| Compound | Space group | Theory | Compression modulus [GPa] |
|---|---|---|---|
| cubic ErCu4Cd | F-43m | r²SCAN | 118 |
| Sc3PtAl3Si2 | P-62m | r²SCAN | 119 |
| Ti(SO4)2 | R3 | r²SCAN | 47 |
| tetragonal VZnAl2 | P4/mmm | r²SCAN | 109 |